r²SCAN predicts that the point defect V_{In}[0] in orthorhombic SrPtIn [#62] (In-rich) has an E_form of 1.7 eV.